With r2SCAN+rVV10, we obtain for ZnSiP (Cm) a 50 K vibrational entropy of 9.6 J/(mol K), a 100 K vibrational entropy of 26.7 J/(mol K), a 200 K vibrational entropy of 57.6 J/(mol K), a 298 K vibrational entropy of 81.6 J/(mol K), a 600 K vibrational entropy of 129.9 J/(mol K) and a 1000 K vibrational entropy of 167.1 J/(mol K).

With r2SCAN, we obtain for Cu2SO4 (cuprous sulfate) (C2/c) a 50 K vibrational entropy of 23.8 J/(mol K), a 100 K vibrational entropy of 60.2 J/(mol K), a 200 K vibrational entropy of 118.3 J/(mol K), a 298 K vibrational entropy of 163.1 J/(mol K), a 600 K vibrational entropy of 260.4 J/(mol K) and a 1000 K vibrational entropy of 343.0 J/(mol K). When Cu2SO4 (Fddd) is measured, the standard entropy is 43.6 cal/(mol K) (298 K).

With r2SCAN, we obtain for ordered In0.5Ga0.5Sn (P4/mmm) a formation energy relative to the convex hull of 161 meV atom⁻¹, a cohesive energy (E_coh) of 2.78 eV/atom, a total density of states (TDOS) at EF of 0.40 per eV per atom, a γ_band of 1.88 mJ/(mol K²), a volumetric mass density of 7.06 g cm⁻³ and a ΔHf (incl. SOC) of 0.164 eV/atom.

Calculations on non-crystalline hafnium yttrium oxynitride (Hf0.7Y0.3O0.925N0.617) with r2SCAN+rVV10 (remark: a learned potential made the glass) yield a vibrational entropy S_vib at 300 K of 2.57 k_B per atom and a zero-point vibrational energy (ZPVE) of 64.7 meV atom⁻¹.

Calculations on Y3Co6Ga2 (Im-3m) with r2SCAN yield a formation energy relative to the convex hull of 75 meV atom⁻¹, a cohesive energy (E_coh) of 4.48 eV/atom, a total density of states (TDOS) at EF of 0.97 per eV per atom, a γ_band of 25.3 mJ/(mol K²) and a volumetric mass density of 7.17 g cm⁻³.

Calculations on FeNi (P4/nmm) with r2SCAN yield a formation energy relative to the convex hull of 71 meV atom⁻¹, a cohesive energy (E_coh) of 4.69 eV/atom, a total density of states (TDOS) at EF of 0.83 per eV per atom, a γ_band of 3.92 mJ/(mol K²) and a volumetric mass density of 8.51 g cm⁻³. As measured, FeNi (tetrataenite, P4/mmm) has a density of 8.275 g/cm³ (calculated from cell).

With r2SCAN, we obtain for BaSrMo2O8 (I-4m2) a 50 K vibrational entropy of 38 J/(mol K), a 100 K vibrational entropy of 108 J/(mol K), a 200 K vibrational entropy of 224 J/(mol K), a 298 K vibrational entropy of 310 J/(mol K), a 600 K vibrational entropy of 488 J/(mol K) and a 1000 K vibrational entropy of 632 J/(mol K).

Calculations on FeNi5Cu2 (I4/mmm) with r2SCAN yield a formation energy relative to the convex hull of 32 meV atom⁻¹, a cohesive energy (E_coh) of 4.50 eV/atom, a total density of states (TDOS) at EF of 0.53 per eV per atom, a γ_band of 10.00 mJ/(mol K²) and a volumetric mass density of 9.08 g cm⁻³.